First-principles data

1. bcc V: vdW-DF2 volume of the conventional unit cell 28.18 Å³, number of atoms in the cell 2, volume per atom 14.09 Å³
2. Hf2Rh9Ti (P-3m1, no. 164): PET-OMAD-S (machine-learned potential) volume of the conventional unit cell (Z = 1) 172.5 Å³
3. InK3P2 (Ibam, no. 72): r2SCAN+D4+SOC volume of the conventional unit cell 746.8 Å³, number of formula units Z 4
4. SrLaAu2P2 (P-3m1): PBEsol volume of the conventional unit cell (6 atoms) 132.8 Å³